DFT results

PBE+D3(BJ) run on InVN2Cl2 (Cm, #8), (100) plane strained biaxially by -2% finished: E_strain = 6.152 meV atom⁻¹, avg. in-plane stress (+ = tension) = -2.553 GPa